Simulation summary

hexagonal Ag19Eu5B6 (P6/mmm) | PBE+U | unit cell volume (Z = 1) 562.2 Å³
Sc2O (P-3m1) | DFT (r2SCAN) | unit cell volume (Z = 1) 47.03 Å³